Calculated properties

GaAs/AlAsP (P fraction 0.8125) heterojunction grown on GaAs(001) by HSE06+SOC => conduction band offset of the second layer with respect to the first layer -0.287 eV, valence band offset of the first layer with respect to the second layer 0.837 eV, calculated energy gap of the first layer 1.304 eV, calculated energy gap of the second layer 1.854 eV
AlAs/InGaP (In fraction 0.125) heterojunction grown on GaAs0.8125P0.1875(110) by HSE06+SOC => conduction band offset of the second layer with respect to the first layer 0.211 eV, valence band offset of the first layer with respect to the second layer -0.113 eV, calculated energy gap of the first layer 1.885 eV, calculated energy gap of the second layer 1.983 eV
GaSb/InAlAs (In fraction 0.25) heterojunction grown on In0.5625Ga0.4375As(001) by HSE06+SOC => conduction band offset of the second layer with respect to the first layer -0.0984 eV, valence band offset of the first layer with respect to the second layer 1.18 eV, calculated energy gap of the first layer 0.655 eV, calculated energy gap of the second layer 1.74 eV
GaSb/AlGaSb (Al fraction 0.4375) heterojunction grown on Al0.1875Ga0.8125Sb(001) by HSE06+SOC => conduction band offset of the second layer with respect to the first layer 0.347 eV, valence band offset of the first layer with respect to the second layer 0.209 eV, calculated energy gap of the first layer 0.566 eV, calculated energy gap of the second layer 1.123 eV
InAlP (In fraction 0.0625)/GaP heterojunction grown on GaP(001) by HSE06+SOC => conduction band offset of the second layer with respect to the first layer 0.560 eV, valence band offset of the first layer with respect to the second layer -0.491 eV, calculated energy gap of the first layer 2.15 eV, calculated energy gap of the second layer 2.22 eV